Q: What does rigid-ion Morse (force field) give for SnGeSi2O8 (Pmmm)?
A: The unit cell volume is 113.9 Å³ and the number of formula units Z is 1.

Task: estimate the r2SCAN+rVV10 result for Sc5As4Te (P63/mmc).
Answer: unit cell volume 424.2 Å³ and number of atoms in the cell 20

Task: estimate the LDA result for BaSrHgPb (F-43m).
Answer: unit cell volume 524.0 Å³ and number of formula units Z 4

Task: estimate the r²SCAN result for NaIrS2 (P-3m1).
Answer: unit cell volume 71.80 Å³, number of atoms in the cell 4 and volume per atom 17.95 Å³

Q: What does PBEsol give for Tl2Ga2S2TeSe (Pm)?
A: The unit cell volume is 196.7 Å³ and the number of atoms in the cell is 8.

Q: What does PBEsol give for L12 Ni3Au?
A: The unit cell volume (Z = 1) is 48.23 Å³.

Q: What does r²SCAN give for potassium metavanadate (C2/m)?
A: The unit cell volume is 630.4 Å³ and the number of atoms in the cell is 40.

Q: What does PET-OMat-S (machine-learned potential) give for LuPtIn2 (P4/mmm)?
A: The unit cell volume is 85.21 Å³ and the number of formula units Z is 1.

Task: estimate the r²SCAN result for Am9O16 (P-1).
Answer: unit cell volume (Z = 1) 362.5 Å³

Task: estimate the PBEsol result for Mg5Pd4In4 (I4/m).
Answer: unit cell volume (Z = 2) 506.0 Å³

Q: What does MACE-MPA-0 (machine-learned potential) give for Ga3O4 (Fd-3m)?
A: The unit cell volume is 633.3 Å³, the number of atoms in the cell is 56 and the volume per atom is 11.31 Å³.

Q: What does PET-OMat-S (machine-learned potential) give for MoSi (P-6m2)?
A: The unit cell volume is 29.54 Å³ and the number of atoms in the cell is 2.

Q: What does RPBE give for AuCdIn8 (C222)?
A: The unit cell volume (Z = 2) is 573.7 Å³.

Q: What does PBE give for Li5SbTe (P4/mmm)?
A: The unit cell volume (7 atoms) is 139.9 Å³.

Q: What does r²SCAN give for matlockite-type samarium oxychloride?
A: The unit cell volume (6 atoms) is 106.7 Å³.

Q: What does PET-MAD-S 1.6 (machine-learned potential) give for Hg2ZnSSe2 (Cmc21)?
A: The unit cell volume (24 atoms) is 621.9 Å³.